Calculated properties

| formula | symmetry | method | result |
|---|---|---|---|
| orthorhombic Ta6Mo5Co | Immm | r2SCAN | conventional cell volume (Z = 2) 389.6 Å³ |
| Tl2Ag2USe4 | C2/m | r²SCAN+rVV10 | conventional cell volume 466.2 Å³; number of atoms in the cell 18 |